orthorhombic Ba$_{2}$YScS$_{5}$ [Cmc2$_{1}$, #36] by r2SCAN and r2SCAN+rVV10 → clamped-ion dielectric permittivity ε(∞) 5.44, lattice contribution to the static dielectric constant 9.04, refraction index 2.33, birefringence δ 0.110, reflectivity below the band gap 0.160, electronic polarizability 33.3 Å³ per formula unit
orthorhombic magnesium hydroxyfluoride [Pnma, #62] by r²SCAN → square root of the a-axis mean-square displacement of H at 298 K 0.185 Å, RMS atomic displacement (H, b axis, 298 K) 0.180 Å, H c-axis RMS displacement at 298 K 0.106 Å, square root of the a-axis mean-square displacement of F at 298 K 0.091 Å, RMS atomic displacement (F, b axis, 298 K) 0.089 Å, F c-axis RMS displacement at 298 K 0.098 Å
monoclinic La$_{6}$SnSe$_{3}$S$_{2}$ [C2/m, #12] by r2SCAN+rVV10 → ε′(633 nm) 1.1, imaginary permittivity ε″ at 633 nm 5.9
monoclinic Ge$_{2}$AsTe$_{4}$ [C2/m, #12] by r2SCAN+rVV10 → average Bader charge of Ge 0.42 e, average Bader charge of As 0.17 e, average Bader charge of Te -0.25 e
tetragonal Ni$_{8}$Cu [I4/mmm, #139] by r²SCAN → shear modulus 95.2 GPa, elastic modulus 249 GPa, Poisson's coefficient ν 0.31, density 9.28 g/cm³, B 213 GPa, universal anisotropy index (5G_V/G$_{R}$ + K$_{V}$/K$_{R}$ − 6) 0.72
tetragonal Sc$_{2}$Co$_{5}$SiB$_{2}$ [P4/mbm, #127] by r²SCAN → first-neighbor distance r(Co–B) 2.06 Å, first-neighbor distance r(Co–Si) 2.43 Å, first-neighbor distance r(Sc–B) 2.48 Å
monoclinic La$_{8}$CoNi$_{2}$ [C2/m, #12] by r²SCAN → average QTAIM atomic volume of La 32.9 Å^3, average QTAIM atomic volume of Co 24.7 Å^3, average QTAIM atomic volume of Ni 26.4 Å^3
ThZr2F12 [C2/m], electrons by r2SCAN + spin-orbit coupling → thermopower S with 1e+18 carriers/cm³ at 300 K -629 uV/K, thermopower S with 1e+19 carriers/cm³ at 300 K -431 uV/K, thermopower S with 1e+20 carriers/cm³ at 300 K -237 uV/K, thermopower S with 1e+21 carriers/cm³ at 300 K -65 uV/K
tetragonal NbCu$_{3}$Zn$_{2}$ [P4/mmm, #123] by r²SCAN → ε′(633 nm) -7.9, imaginary permittivity ε″ at 633 nm 7.4
cubic Ba$_{2}$RuIrGa$_{6}$ [Fm-3m, #225] by r²SCAN → D(E$_{F}$) 0.34 per eV per atom
B6NP5 [P3m1] by PBEsol (remark: without LO-TO splitting) → top zone-centre optical mode 974 cm-1
monoclinic Ag$_{2}$NiPdO$_{4}$ [P2/m, #10], at 600 kelvin by r2SCAN+U → size of cubic forces relative to harmonic forces in per cent for classical thermal motion 22, 100 × τ$_{4ph}$⁻¹/τ$_{total}$⁻¹ for heat-carrying modes 23, percentage of lattice thermal conductivity from wave-like tunnelling 3
hexagonal LiBa$_{2}$Pd [P6$_{3}$/mmc, #194] by vdW-DF3-opt2 → volume per atom 36.0 Å³ per atom
hexagonal Sc$_{6}$MnIn$_{2}$ [P-62m, #189] by r²SCAN → colour parameter L* 71, CIE a* 3, CIELAB b* -2, CIELAB chroma 3
rhombohedral BaSrSTe [R3m, #160] by DD-PBE0 → calculated smallest valence-to-conduction band gap at the same k-point 3.303 eV
AgHg2GaSe4 [I-42m] by HSE06 → calculated smallest direct band-gap energy E$_{g}$,dir 0.60 eV, calculated band gap with SOC 0.51 eV
anti-K2NiF4-type Ba$_{4}$As$_{2}$O, holes in the valence band by r2SCAN + spin-orbit coupling (remark: The undoped crystal's own electrons and holes change the coefficient by 10 μV/K or more up to 10¹⁸ per cm³ at 900 K, and the second set's often at heavier doping and lower temperature too. Those values hang on the gap, and on giving electrons and holes the same relaxation time. r2SCAN usually makes a gap too narrow. HSE06 gives these bands a gap of 1.13 eV) → thermopower S with 1e+18 carriers/cm³ at 300 K 401 uV/K, thermopower S with 1e+19 carriers/cm³ at 300 K 214 uV/K, thermopower S with 1e+20 carriers/cm³ at 300 K 92 uV/K, thermopower S with 1e+21 carriers/cm³ at 300 K 67 uV/K
tetragonal Rh$_{2}$CuInB [P4/mmm, #123] by HSE06 (remark: doubtful: it includes the strain energy of another functional's geometry) → E$_{form}$ -0.45 eV/atom
monoclinic Ba$_{4}$SeS$_{3}$ [P2/m, #10] by r2SCAN+rVV10 → B/G ratio 1.92, P-wave velocity V$_{P}$ 4.01 km s⁻¹, speed of sound (transverse waves) 2.22 km s⁻¹, Debye-averaged speed of sound 2.47 km s⁻¹, Debye temperature (Θ$_{D}$) 230 K, minimum phonon thermal conductivity 0.46 W/m-K
CaMg9Rh2 [I41/amd] by r²SCAN → hyperbolic bandwidth 0.00 eV, mean interband ε″ (800–2500 nm) 55
triclinic Sc$_{12}$Ir$_{3}$Br$_{16}$ [P-1, #2] by r2SCAN+rVV10 → E$_{form}$ -1.64 eV/atom
cubic Zr$_{3}$NiAl$_{2}$C [Fd-3m, #227] by r²SCAN → V$_{zz}$(C) -0.22 ×10²¹ V/m², C-site field-gradient asymmetry parameter 0.00
cubic TiPdPb [F-43m, #216] by r²SCAN → density 9.717 g/cm³, mean nearest-neighbour (NN) spacing 2.717 Å, lattice parameter along the a axis 6.275 Å, ⟨d⟩ from the Pd site to its 8 NNs 2.717 Å
tetragonal CuZn$_{3}$Al$_{12}$ [P4/mmm, #123] by r²SCAN → hyperbolic bandwidth 0.00 eV, mean interband ε″ (800–2500 nm) 34
rhombohedral calcium tin oxide [R-3, #148], Na incorporated on the Ca sublattice (NaCa), substitution level 1/8 by r²SCAN → substitutional energy 5.37 eV
tetragonal NiSnTaO$_{6}$ [P4$_{2}$nm, #102] by HSE06 → calculated smallest direct band-gap energy E$_{g}$,dir 1.72 eV, calculated band gap with SOC 1.70 eV
hexagonal TiPdGe(11-20) [P-6m2, #187], 10.6 Å thick layer by HSE06 (remark: doubtful: it includes the strain energy of another functional's geometry) → surface energy 1.75 J m⁻²
tetragonal Sc$_{2}$RuSn [P4/mmm, #123] by r²SCAN → average QTAIM atomic volume of Sc 11.4 Å^3, average QTAIM atomic volume of Ru 25.2 Å^3, average QTAIM atomic volume of Sn 30.9 Å^3
cubic Sr$_{2}$Ca$_{6}$Ir [Fm-3m, #225] by r²SCAN → shear modulus 9.6 GPa, elastic modulus 24.2 GPa, Poisson's coefficient ν 0.26, density 2.70 g/cm³, B 16.6 GPa, universal anisotropy index (5G_V/G$_{R}$ + K$_{V}$/K$_{R}$ − 6) 1.2
TaSBr [F-43m] by r²SCAN → ω$_{max}$(Γ) without LO-TO splitting 416 cm-1, IR intensity ratio I$_{max}$/ΣI 53 %, IR intensity of the strongest mode 69 km/mol per formula unit, total integrated infrared absorption intensity per unit volume 1.91 km/mol per Å³, position of the strongest IR band 158 cm-1
tetragonal HfTi$_{3}$Zn$_{2}$ [P4/mmm, #123] by r²SCAN → V$_{zz}$(Hf) -8.63 ×10²¹ V/m², Hf-site field-gradient asymmetry parameter 0.00, Hf quadrupolar coupling constant C$_{Q}$ (absolute value) 703 MHz, position of the highest-frequency peak in the hafnium NQR spectrum 151 MHz, V$_{zz}$(Zn) -2.28 ×10²¹ V/m², Zn-site field-gradient asymmetry parameter 0.00
monoclinic InNbMoO$_{7}$ [P2$_{1}$/m, #11] by r2SCAN+rVV10 → volume per atom 13.4 Å³ per atom